We ran r2SCAN+rVV10 and r2SCAN on orthorhombic SiS (silicon(II) sulfide) [Cmc21, No. 36] and found that its mean ε∞ is 7.10. When rhombohedral LiSr3NbO6 [R-3c, No. 167] is calculated with r²SCAN, the mean ε∞ is 3.80, the average total dielectric constant (electronic + ionic) is 23.8, the mean polar optical phonon energy is 65 meV and the average phonon energy is 35 meV. When tetragonal Cu2CrS4 [P-42m, No. 111] is calculated with r2SCAN+rVV10 and r2SCAN, the mean ε∞ is 7.89. When SiO2 [Ibam] is calculated with r²SCAN, the mean ε∞ is 2.34. Experimentally, SiO2 (phase not stated) has an electronic permittivity of 2.3 (from n squared). When strontium ye'elimite (Sr4Al6O12(SO4)) [I-43m, No. 217] is calculated with r²SCAN, the mean ε∞ is 2.45.